| crystal | symmetry | method | frequency of the strongest IR mode [cm^-1] | integrated molar absorption coefficient of the strongest IR band [km/mol] | ΣI_IR [km/mol] | ω$_{LO}$,max [cm^-1] |
|---|---|---|---|---|---|---|
| G-La$_{2}$O$_{7}$Si$_{2}$ | P2$_{1}$/c | r2SCAN | 918 | 1147 | 8721 | 1123 |